MgZr3As (No. 221)
functional: DFT-HSE06
polycrystalline Poisson's ratio ν (Hill average): 0.289
longitudinal acoustic velocity (polycrystalline average): 5.617 km s⁻¹
polycrystalline transverse sound velocity: 3.061 km s⁻¹
Debye temperature derived from elastic moduli: 347.2 K

Ti5Cu3 (No. 229)
functional: DFT-PBEsol
polycrystalline Poisson's ratio ν (Hill average): 0.415
longitudinal acoustic velocity (polycrystalline average): 5.212 km s⁻¹
polycrystalline transverse sound velocity: 1.986 km s⁻¹
Debye temperature derived from elastic moduli: 275.6 K

PdAu3N (No. 221)
functional: DFT-HSE06
polycrystalline Poisson's ratio ν (Hill average): 0.381
longitudinal acoustic velocity (polycrystalline average): 3.646 km s⁻¹
polycrystalline transverse sound velocity: 1.601 km s⁻¹
Debye temperature derived from elastic moduli: 215.6 K